strontium lutetium oxide in Pnma
functional: hybrid DFT (HSE06)
calculated VBM–CBM gap: 5.30 eV

yttrium ruthenate in Fd-3m
functional: PBEsol+U
static relative permittivity: 19.7

Sn3GeO8 in Immm, Sb on Ge's site, in the growth that favours it most
functional: r2SCAN with HSE06 band edges
remark: further charges may be stable; Its formation energy is below zero at every Fermi level, so either the crystal takes up this defect in bulk, or a competing phase that would limit it isn't listed
formation energy ΔEf with the Fermi level at the center of the bandgap: -1.60 eV

Ag3Zn5 in Cmmm
functional: DFT (r2SCAN)
modulus of rigidity: 26.2 GPa
E: 72.6 GPa
negative ratio of transverse to axial strain: 0.38
density ρ: 8.91 g/cm3
modulus of hydrostatic compression: 105 GPa
universal anisotropy index (5G_V/GR + KV/KR − 6): 14

C12H16F6O6 in P2_12_12
functional: r2SCAN+rVV10
formation energy relative to the convex hull: 242 meV per atom
E_coh per atom: 4.55 eV atom⁻¹
density ρ: 1.65 g/cm3

Bi4Cu4S9 in Pnma, O-for-S substitution, site 4c at 0.03 0.25 0.88, in the growth that favours it most
functional: r2SCAN with HSE06 band edges
formation energy in the 0 charge state with the Fermi level at the valence band maximum: 0.50 eV
formation energy in the -1 charge state with the Fermi level at the valence band maximum: 2.07 eV
formation energy in the -2 charge state with the Fermi level at the valence band maximum: 3.30 eV

brownmillerite-type In2O5Sr2, +0.8% biaxial strain in the (100) plane
functional: PBE0
calculated minimum direct band gap: 3.025 eV

CuMnPt4 in P2_1/m
functional: DFT (r2SCAN)
magnitude of the Mn spin magnetic moment with spin-orbit coupling: 4.02 μB

MnRh4Zn3 in Pmmm
functional: DFT (r2SCAN)
mean Mn Bader volume: 9.9 Å^3
mean Rh Bader volume: 16.4 Å^3
mean Zn Bader volume: 10.5 Å^3

AgScSe2 in P-3m1, Zr-for-Sc substitution
functional: r2SCAN with HSE06 band edges
PL band width W(300 K) for hole capture by the 0 state: 0.24 eV

rutile germanium dioxide in P4_2/mnm, As-vacancy pair (As_Ge–V_Ge)
functional: DFT (r2SCAN)
remark: As_Ge–v_Ge can rearrange into a lower defect
metastable (−1/−2) charge transition level above the VBM: 0.62 eV

GePtS4 in C2/m
functional: r2SCAN+rVV10
mh* normal to the bc plane: 0.59 m0
hole mass along the b-axis: 0.66 m0
hole effective mass along [001]: 1.7 m0

Ge3O8Sr2 in C2/m, electron carriers
functional: r2SCAN with spin–orbit coupling
peak τ-scaled power factor σS²/τ at 300 K: 2.6 ×10¹⁰ W/(m K² s)
peak τ-scaled power factor σS²/τ at 600 K: 7.2 ×10¹⁰ W/(m K² s)
peak τ-scaled power factor σS²/τ at 900 K: 13 ×10¹⁰ W/(m K² s)

LaMg2Zn3 in P6/mmm
functional: DFT (r2SCAN)
colour parameter L*: 87
a* (CIELAB colour): -4
CIELAB yellow-blue coordinate b*: 9
metric chroma C*ab: 10

Cs3TeF8 in I-42m
functional: DFT (r2SCAN)
valence-band separation Ev1 − Ev2 within the VBM spin channel: 2.11 eV

ScVRh4Ga2 in P4/mmm
functional: DFT (r2SCAN)
V NQCC (absolute value): 7.82 MHz
highest nuclear quadrupole resonance frequency of vanadium: 1.68 MHz
principal EFG component Vzz at the Rh site: 1.21 ×10²¹ V/m²
EFG asymmetry parameter η at the Rh site: 0.75

Al3As3InP in Pmm2, -3% uniaxial strain along [010]
functional: DFT (PBEsol)
wavenumber of the lowest-lying optical phonon at the Brillouin zone centre (negative if imaginary): 53.39 cm^-1

indium arsenate in I4_1/amd, at 300 K
functional: DFT (r2SCAN)
lattice thermal conductivity (κl) along [100]: 5.8 W/m-K
b-axis lattice thermal conductivity: 5.8 W/m-K
c-axis lattice thermal conductivity: 7.2 W/m-K

Ba2Pd4SbAs3 in P-4m2
functional: DFT (r2SCAN)
interband contribution to ε2 at 3 eV: 6.7
interband contribution to ε2 at 5 eV: 7.6

Cu4MgP3 in P4/mmm
functional: DFT (r2SCAN)
shortest P–P distance: 2.20 Å
nearest-neighbour Cu–P distance: 2.30 Å
nearest-neighbour Mg–P distance: 2.95 Å

rock-salt titanium nitride, -1% biaxial strain in the (111) plane
functional: SCAN+rVV10
calculated VBM–CBM gap: 0.00 eV
lab value: unstrained TiN (rock-salt (B1), Fm-3m): band gap 0 eV (a metal, no gap)

tetragonal HfO2(100) grown on Cu2ZnSnS4(100)
functional: r2SCAN+rVV10
work of separation per unit area: 0.62 J m-2
minimum interfacial distance: 1.69 Å
interface dipole barrier: -1.08 eV

HSbSe2 in Pnma
functional: r2SCAN+rVV10
principal EFG component Vzz at the Sb site: -20.9 ×10²¹ V/m²
EFG asymmetry parameter η at the Sb site: 0.05
Sb NQCC (absolute value): 274 MHz
highest nuclear quadrupole resonance frequency of antimony: 82.3 MHz
principal EFG component Vzz at the H site: 1.65 ×10²¹ V/m²
EFG asymmetry parameter η at the H site: 0.01

Rh7Zr in Fm-3m
functional: DFT (r2SCAN)
4d-projected local density of states at the Fermi level per eV per zirconium atom: 0.28
4d-projected local density of states at the Fermi level per eV per rhodium atom: 0.87